Simulation summary

Task: estimate the r2SCAN, against HSE06's band edges result for a substitutional copper impurity at the aluminum site (CuAl) in zinc-blende AlP.
Answer: peak of the defect's emission 0.48 eV and defect's classical barrier to capture 0.35 eV